First-principles data

Task: estimate the DFT-r2SCAN result for Ca₃Sc₈ThO₁₆ in Pm, monoclinic.
Answer: cell volume V (Z = 1) 334.9 Å³ and volume per atom 11.96 Å³